Computed values

CF₂NaO₃Yb in Pnma / r2SCAN / field gradient Vzz (F): 2.49 ×10²¹ V/m² / field gradient's asymmetry (F): 0.81
iron indium chloride (FeIn₂Cl₈) in C2/m / r2SCAN+U+rVV10 shifted to the HSE06 gap / refractive index at 589 nm (along b): 1.76 / refractive index at 589 nm (at 35° from a): 1.81 / refractive index at 589 nm (at 37° from c): 1.86
C₁₁H₁₆O₈ in P2₁ / r2SCAN+rVV10 / energy above hull: 243 meV/atom / cohesive energy: 4.63 eV/atom / density: 1.61 g/cm³
cesium potassium magnesium arsenide (CsKMg₂As₂) in P4mm / r2SCAN+rVV10 / hole mass (in the ab plane): 0.57 m_e / hole mass (along c): 3.9 m_e
Aurivillius-phase Bi₂CaO₉Ta₂ in Cmc2₁, Sn-on-Bi substitution / DD-RSH-CAM / transition level above valence band (+1/-1): 2.96 eV / transition level below conduction band (+1/-1): 2.04 eV
strontium oxide (SrO₂) in Pnma / HSE06+BSE / binding energy of the lowest direct exciton: 2.576 eV
LiTl in Cmce / r2SCAN / permittivity at 633 nm (ε1): -17 / permittivity at 633 nm (ε2): 21
potassium sodium ruthenium bromide (KNaRuBr₆) in P312 / r2SCAN+rVV10 shifted to the HSE06 gap / computed onset above band gap: 0.07 eV / onset of direct absorption at 10 per μm: 2.48 eV / direct absorption at 589 nm: 0.059 per μm / efficiency of an ideal solar cell 0.5 μm thick by direct absorption: 20.4 %
cesium silver molybdenum bromide (CsAg₂MoBr₈) in P-1 / r2SCAN+U+rVV10 / site moments (Mo): 2.28 μB
V3Au2 in I4/mmm, dilute Al solute / r2SCAN (remark: it replaces V) / heat of solution at saturation: 0.23 eV / change of volume: 4.3 Å³ per solute atom
B₂BaBe₂O₆ in Fddd, hole-type charge carriers / r2SCAN + spin-orbit coupling / highest power factor over relaxation time (300 K): 13 ×10¹⁰ W/(m K² s) / highest power factor over relaxation time (600 K): 28 ×10¹⁰ W/(m K² s) / highest power factor over relaxation time (900 K): 31 ×10¹⁰ W/(m K² s)
platinum chromium telluride (PtCr₂Te₆) in P-31m / r2SCAN + spin-orbit coupling / magnetic anisotropy constant: -2.65 MJ/m³ / magnetic anisotropy energy: -1.9 meV per magnetic atom
interface between Cu(111) and AlF₃(11−20) / r2SCAN+rVV10 (remark: this method failed a lab check: a work of adhesion's change between two substrates) / work of separation: 0.30 J/m² / work of adhesion (at most twice the metal's surface energy): 0.30 J/m² / contact angle: 147 degrees
weberite CuF₇FeNa₂ in C2/c / r2SCAN+U / computed least direct gap: 2.66 eV
calcium gallium rhodium oxide (Ca₂GaRhO₅) in Cmc2₁, absolute temperature 600 K / r2SCAN / median speed (heat carriers along the worst direction): 2.2 km/s / median lifetime (heat carriers along the worst direction): 4.1 ps
AlAs₂In₂N in I-4m2 / PBEsol / bulk modulus: 79 GPa